First-principles data

## WCr4F12 in I4/mmm
r2SCAN+U results
opposite-spin valence band edge below the VBM: 5.01 eV
energy separation between the spin-up and spin-down conduction band minima: 0.78 eV

## NpCaRbBr6 in P-31c
r2SCAN+U results
opposite-spin valence band edge below the VBM: 1.55 eV
energy separation between the spin-up and spin-down conduction band minima: 0.85 eV